Calculated properties

## monoclinic HfO2 [P21/c], In on Hf's site next to interstitial Cu
r²SCAN results
remark: the host may rearrange around In_Hf–Cu_i(-2)
binding energy of the complex (In_Hf⁻ + Cu_i⁻ -> (In_Hf-Cu_i)²⁻, isolated defects minus complex): 0.15 eV

## baddeleyite (zirconium dioxide), Al_Zr-Sc_Zr complex
HSE results
binding energy of the complex (Fermi level in the middle of the gap, isolated defects minus complex): -0.08 eV
binding energy of the complex (Fermi level at the conduction band minimum, isolated defects minus complex): -0.08 eV

## beta-gallium(III) oxide [C2/m], C_O-F_O complex
HSE results
binding energy of the complex (Fermi level in the middle of the gap, isolated defects minus complex): -0.71 eV
binding energy of the complex (Fermi level at the conduction band minimum, isolated defects minus complex): 1.50 eV
binding energy of the complex (neutral pair from neutral constituents, isolated defects minus complex): 1.09 eV

## β-silicon nitride, Ge_Si-H_i complex
r²SCAN results
remark: some electrons of Ge_Si–H_i(-3) may be the host's own
binding energy of the complex (Ge_Si²⁻ + H_i⁻ -> (Ge_Si-H_i)³⁻, isolated defects minus complex): -0.79 eV

## α-quartz GeO2 [P3121], Si on Ge's site next to a vacancy of Ge
PBE0 results
remark: Si_Ge–v_Ge(0) has rearranged away from the named sites; the host may rearrange around Si_Ge–v_Ge(0); Si_Ge–v_Ge can rearrange into a lower defect; v_Ge can rearrange into a lower defect
binding energy of the complex (Si_Ge⁰ + V_Ge⁰ -> (Si_Ge-V_Ge)⁰, isolated defects minus complex): 0.32 eV

## alpha-quartz silicon dioxide, V_Si-Li_i complex
PBE0 results
remark: the host may rearrange around v_Si–Li_i(-1); the host may rearrange around v_Si(-2)
binding energy of the complex (V_Si²⁻ + Li_i⁺ -> (V_Si-Li_i)⁻, isolated defects minus complex): 3.95 eV

## wurtzite AlN [P63mc], Sc on Al's site next to Sc on Al's site
HSE results
binding energy of the complex (Sc_Al⁰ + Sc_Al⁰ -> (Sc_Al-Sc_Al)⁰, isolated defects minus complex): -0.01 eV
binding energy of the complex (Sc_Al⁰ + Sc_Al⁰ + e⁻ -> (Sc_Al-Sc_Al)⁻, isolated defects minus complex): 0.36 eV

## monoclinic IGZO [P2/m], Al_Ga-F_i complex, chemically ordered alloy
PBE0 results
remark: Al_Ga–F_i can rearrange into a lower defect; F_i can rearrange into a lower defect
binding energy of the complex (Al_Ga⁰ + F_i²⁺ -> (Al_Ga-F_i)²⁺, isolated defects minus complex): 0.23 eV
binding energy of the complex (Al_Ga⁰ + F_i⁰ -> (Al_Ga-F_i)⁰, isolated defects minus complex): 0.22 eV
binding energy of the complex (Al_Ga⁰ + F_i⁻ -> (Al_Ga-F_i)⁻, isolated defects minus complex): 0.15 eV

## zinc blende gallium(III) arsenide, Cu_Ga-In_Ga complex
HSE results
binding energy of the complex (Fermi level at the valence band maximum, isolated defects minus complex): 0.04 eV
binding energy of the complex (Fermi level in the middle of the gap, isolated defects minus complex): 0.01 eV
binding energy of the complex (Fermi level at the conduction band minimum, isolated defects minus complex): 0.01 eV
binding energy of the complex (neutral pair from neutral constituents, isolated defects minus complex): 0.04 eV

## zinc blende indium(III) phosphide, O_P-O_P complex
HSE results
binding energy of the complex (O_P⁺ + O_P⁺ -> (O_P-O_P)²⁺, isolated defects minus complex): -0.01 eV
binding energy of the complex (O_P⁰ + O_P⁰ -> (O_P-O_P)⁰, isolated defects minus complex): 0.90 eV

## 4H-SiC [P63mc], B on Si's site next to Sc on Si's site
r²SCAN results
binding energy of the complex (B_Si⁻ + Sc_Si⁰ -> (B_Si-Sc_Si)⁻, isolated defects minus complex): 0.56 eV
binding energy of the complex (B_Si⁻ + Sc_Si⁻ -> (B_Si-Sc_Si)²⁻, isolated defects minus complex): -0.37 eV

## ordered Hf0.5Zr0.5O2 [Pc], Ga_Hf-Sc_Hf complex, chemically ordered alloy
HSE results
binding energy of the complex (Ga_Hf⁻ + Sc_Hf⁻ -> (Ga_Hf-Sc_Hf)²⁻, isolated defects minus complex): -0.12 eV

## alpha-Al2O3 [R-3c], Hf on Al's site next to Zr on Al's site
r²SCAN results
remark: some electrons of Hf_Al–Zr_Al(-3) may be the host's own; some electrons of Hf_Al(-2) may be the host's own
binding energy of the complex (Hf_Al²⁻ + Zr_Al⁻ -> (Hf_Al-Zr_Al)³⁻, isolated defects minus complex): 1.91 eV

## bixbyite indium(III) oxide [Ia-3], Ge_In-Mo_In complex
HSE results
binding energy of the complex (Ge_In⁺ + Mo_In³⁺ -> (Ge_In-Mo_In)⁴⁺, isolated defects minus complex): -0.69 eV
binding energy of the complex (Ge_In⁺ + Mo_In²⁺ -> (Ge_In-Mo_In)³⁺, isolated defects minus complex): -0.48 eV

## rutile (titania), Mg_Ti-V_O complex
r²SCAN results
remark: sensitive to the host's soft mode
binding energy of the complex (Mg_Ti²⁻ + V_O²⁺ -> (Mg_Ti-V_O)⁰, isolated defects minus complex): 0.27 eV